Calculated properties

Within PBEsol, brannerite-type ZnV2O6 [C2/m] (remark: doubtful) is found to have a m_e* of 1.56 m_0.